First-principles data

compound & symmetry & system & functional & remark & H$_2$O adsorption energy (ΔE$_{ads}$) at a cationic metal or metalloid center [eV] & H$_2$O adsorption energy minus NH$_3$ adsorption energy on a metal/metalloid cation [eV] \\
\hline
HoVO3 & Pnma & (121) surface & r2SCAN+U & with the H2O split & -1.83 & -0.45 \\